We ran r2SCAN meta-GGA on AlPd4Sn3Y2 (space group P-4m2, #115) and found that its maximum ρλ over the transport axes is 21.2 ×10⁻¹⁶ Ω m².
When ScNb3Fe8 (space group R3m) is calculated with r2SCAN meta-GGA, the maximum ρλ over the transport axes is 18.7 ×10⁻¹⁶ Ω m² and the degree of transport spin polarisation is -21 %.
We ran r2SCAN meta-GGA on CuSbV (space group P4/nmm, #129) and found that its maximum ρλ over the transport axes is 34.5 ×10⁻¹⁶ Ω m².
When B2Ru5WY2 (space group P4/mbm, #127) is calculated with r2SCAN meta-GGA, the maximum ρλ over the transport axes is 23.8 ×10⁻¹⁶ Ω m².
We ran r2SCAN+rVV10 on ScPTe (space group Pmmn) and found that its maximum ρλ over the transport axes is 450 ×10⁻¹⁶ Ω m².
We ran r2SCAN meta-GGA on AsPd5Ta (space group P4/mmm, #123) and found that its maximum ρλ over the transport axes is 21.4 ×10⁻¹⁶ Ω m².
When Ca6ZnSi2 (space group Immm) is calculated with r2SCAN meta-GGA, the maximum ρλ over the transport axes is 124 ×10⁻¹⁶ Ω m² and the degree of transport spin polarisation is -15 %.
We ran r2SCAN meta-GGA on SZr (space group P6_3/mmc, #194) and found that its maximum ρλ over the transport axes is 21.2 ×10⁻¹⁶ Ω m².
When BiS4Sr2 (space group Pbam, #55) is calculated with r2SCAN+rVV10, the maximum ρλ over the transport axes is 52.2 ×10⁻¹⁶ Ω m².
We ran r2SCAN meta-GGA on BaGa4Ni6 (space group P-6m2, #187) and found that its maximum ρλ over the transport axes is 18.4 ×10⁻¹⁶ Ω m².
We ran r2SCAN meta-GGA on Ba2Mg12In5 (space group R-3m) and found that its maximum ρλ over the transport axes is 32.9 ×10⁻¹⁶ Ω m².
We ran r2SCAN meta-GGA on PdTiZn6 (space group P4/mmm, #123) and found that its maximum ρλ over the transport axes is 29.5 ×10⁻¹⁶ Ω m².
We ran r2SCAN meta-GGA on AgCuZn (space group C2/m, #12) and found that its maximum ρλ over the transport axes is 8.66 ×10⁻¹⁶ Ω m².
When GeIr5Sc2 (space group Pbam, #55) is calculated with r2SCAN meta-GGA, the maximum ρλ over the transport axes is 46.1 ×10⁻¹⁶ Ω m².
We ran r2SCAN meta-GGA on B4Eu2Rh5 (space group Fmmm, #69) and found that its maximum ρλ over the transport axes is 29.0 ×10⁻¹⁶ Ω m² and its degree of transport spin polarisation is -10 %.
When Nb5TaW6 (space group Immm, #71) is calculated with r2SCAN meta-GGA, the maximum ρλ over the transport axes is 7.98 ×10⁻¹⁶ Ω m².
We ran r2SCAN meta-GGA on Sc2HfNbO (space group P4/mmm) and found that its maximum ρλ over the transport axes is 16.7 ×10⁻¹⁶ Ω m².
When Al5Rh2Zr (space group I4/mmm, #139) is calculated with r2SCAN meta-GGA, the maximum ρλ over the transport axes is 31.7 ×10⁻¹⁶ Ω m².
When CuGa2Ni2 (space group P4/mbm, #127) is calculated with r2SCAN meta-GGA, the maximum ρλ over the transport axes is 14.5 ×10⁻¹⁶ Ω m².
We ran r2SCAN meta-GGA on Ti5NiRh4 (space group P4/mmm) and found that its maximum ρλ over the transport axes is 19.9 ×10⁻¹⁶ Ω m².
We ran r2SCAN+rVV10 on Ge3PSe3Y8 (space group R-3m, #166) and found that its maximum ρλ over the transport axes is 45.7 ×10⁻¹⁶ Ω m².
We ran r2SCAN meta-GGA on Ag4ScTi (space group P4/mmm, #123) and found that its maximum ρλ over the transport axes is 56.2 ×10⁻¹⁶ Ω m².
When Cs3Ag2CdCl9 (space group P-3m1) is calculated with r2SCAN+rVV10, the maximum ρλ over the transport axes is 89.8 ×10⁻¹⁶ Ω m².
We ran r2SCAN meta-GGA on Hg5Na (space group Cmmm, #65) and found that its maximum ρλ over the transport axes is 14.8 ×10⁻¹⁶ Ω m².